r2SCAN with HSE06 band edges run on α-Ga2O3(0001)–YGe interface (remark: this method failed its lab check) finished: electron barrier = 0.05 eV, hole barrier = 4.57 eV